1. beta-NaFeO2-type CdGeN₂: r2SCAN total magnetization 0.00 μB per formula unit
2. KCrSn₃O₈ in Cm, #8: r2SCAN (remark: another spin order may be lower) total spin moment per formula unit 3.00 μB
3. Ba₈Ag₂Zn in C2/m, #12: r2SCAN net moment 0.68 μB/formula unit
4. Cs₂Mg₂Te₃ in C2/m, #12: r2SCAN+rVV10 net moment m per formula unit 0.00 μB
5. NiAs-type MnO in P6₃/mmc, #194: PBEsol magnetic moment 0.00 μB/formula unit
6. LiCrS₂ in P3̄m1, #164: r2SCAN total spin moment 0.00 μB/formula unit
7. PtNi₂Ga in I4̄m2, #119: HSE06 net moment 1.69 μB/formula unit
8. RbCr3F10 in Pmma: PBE+U magnetic moment 0.00 μB per formula unit
9. MnIr2In4 in R-3m: BEEF-vdW (remark: not the ground state) total spin moment 3.48 μB per formula unit
10. TiW2O6 in P42/mnm: r2SCAN+U magnetic moment 0.00 μB/formula unit
11. Ca₃CoO in Pm3̄m, #221: LDA (remark: doubtful; another spin order may be lower) magnetic moment per formula unit 0.72 μB
12. CeRhSi₃ in I4mm, #107: r2SCAN total magnetic moment per formula unit 0.00 μB
13. CeHg3Se2F6 in P321: r2SCAN+D4 total magnetization 0.00 μB per formula unit
14. Li₄CdO₃ in R3̄m, #166: r2SCAN net moment m per formula unit 0.00 μB
15. Mg₆Rh₅Au in Cmmm, #65: r2SCAN total magnetic moment per formula unit 0.00 μB
16. CoTiS₂ in P3̄m1, #164: r2SCAN (remark: the magnetic order is undecided) total magnetic moment 0.66 μB per formula unit